* τ-zirconium(IV) hydrogen phosphate (Zr(HPO4)2): r²SCAN lattice vibrational entropy at 50 K 22 J/(mol K), lattice vibrational entropy at 100 K 64 J/(mol K), lattice vibrational entropy at 200 K 144 J/(mol K), lattice vibrational entropy at 298 K 213 J/(mol K), lattice vibrational entropy at 600 K 373 J/(mol K), lattice vibrational entropy at 1000 K 515 J/(mol K)
* KGe3As3 (No. 62): r2SCAN+rVV10 lattice vibrational entropy at 50 K 33.6 J/(mol K), lattice vibrational entropy at 100 K 93.1 J/(mol K), lattice vibrational entropy at 200 K 187.6 J/(mol K), lattice vibrational entropy at 298 K 252.0 J/(mol K), lattice vibrational entropy at 600 K 370.3 J/(mol K), lattice vibrational entropy at 1000 K 458.5 J/(mol K)
* Mg2Te2O7 (No. 8): r²SCAN lattice vibrational entropy at 50 K 16 J/(mol K), lattice vibrational entropy at 100 K 56 J/(mol K), lattice vibrational entropy at 200 K 140 J/(mol K), lattice vibrational entropy at 298 K 212 J/(mol K), lattice vibrational entropy at 600 K 374 J/(mol K), lattice vibrational entropy at 1000 K 506 J/(mol K)
* NiCu2Zn (No. 123): r²SCAN lattice vibrational entropy at 50 K 7.6 J/(mol K), lattice vibrational entropy at 100 K 35.2 J/(mol K), lattice vibrational entropy at 200 K 87.2 J/(mol K), lattice vibrational entropy at 298 K 123.2 J/(mol K), lattice vibrational entropy at 600 K 190.4 J/(mol K), lattice vibrational entropy at 1000 K 240.8 J/(mol K)
* Er3Cu4Si4 (No. 71): r²SCAN lattice vibrational entropy at 50 K 31 J/(mol K), lattice vibrational entropy at 100 K 110 J/(mol K), lattice vibrational entropy at 200 K 246 J/(mol K), lattice vibrational entropy at 298 K 343 J/(mol K), lattice vibrational entropy at 600 K 526 J/(mol K), lattice vibrational entropy at 1000 K 664 J/(mol K)
* Ba3Al2S6 (No. 15): r2SCAN+rVV10 lattice vibrational entropy at 50 K 48 J/(mol K), lattice vibrational entropy at 100 K 130 J/(mol K), lattice vibrational entropy at 200 K 263 J/(mol K), lattice vibrational entropy at 298 K 356 J/(mol K), lattice vibrational entropy at 600 K 538 J/(mol K), lattice vibrational entropy at 1000 K 675 J/(mol K)
* Ba2ZnSbO6 (No. 166): r²SCAN lattice vibrational entropy at 50 K 27 J/(mol K), lattice vibrational entropy at 100 K 83 J/(mol K), lattice vibrational entropy at 200 K 183 J/(mol K), lattice vibrational entropy at 298 K 260 J/(mol K), lattice vibrational entropy at 600 K 417 J/(mol K), lattice vibrational entropy at 1000 K 541 J/(mol K)
* Na2Cu3Ge4O12 (No. 2): r²SCAN lattice vibrational entropy at 50 K 32 J/(mol K), lattice vibrational entropy at 100 K 113 J/(mol K), lattice vibrational entropy at 200 K 284 J/(mol K), lattice vibrational entropy at 298 K 426 J/(mol K), lattice vibrational entropy at 600 K 735 J/(mol K), lattice vibrational entropy at 1000 K 989 J/(mol K)
* La5InS8 (No. 82): r²SCAN lattice vibrational entropy at 50 K 62 J/(mol K), lattice vibrational entropy at 100 K 181 J/(mol K), lattice vibrational entropy at 200 K 372 J/(mol K), lattice vibrational entropy at 298 K 500 J/(mol K), lattice vibrational entropy at 600 K 736 J/(mol K), lattice vibrational entropy at 1000 K 914 J/(mol K)
* BTGS (Ba3Ga3TaSi2O14) (No. 150): r²SCAN lattice vibrational entropy at 50 K 41 J/(mol K), lattice vibrational entropy at 100 K 140 J/(mol K), lattice vibrational entropy at 200 K 327 J/(mol K), lattice vibrational entropy at 298 K 478 J/(mol K), lattice vibrational entropy at 600 K 812 J/(mol K), lattice vibrational entropy at 1000 K 1088 J/(mol K)
* LaPaN2Te (No. 107): r²SCAN lattice vibrational entropy at 50 K 19.5 J/(mol K), lattice vibrational entropy at 100 K 54.5 J/(mol K), lattice vibrational entropy at 200 K 109.0 J/(mol K), lattice vibrational entropy at 298 K 149.0 J/(mol K), lattice vibrational entropy at 600 K 228.5 J/(mol K), lattice vibrational entropy at 1000 K 290.5 J/(mol K)
* CuMg2Co3O8 (No. 160): r2SCAN+U lattice vibrational entropy at 50 K 6 J/(mol K), lattice vibrational entropy at 100 K 31 J/(mol K), lattice vibrational entropy at 200 K 111 J/(mol K), lattice vibrational entropy at 298 K 195 J/(mol K), lattice vibrational entropy at 600 K 396 J/(mol K), lattice vibrational entropy at 1000 K 563 J/(mol K)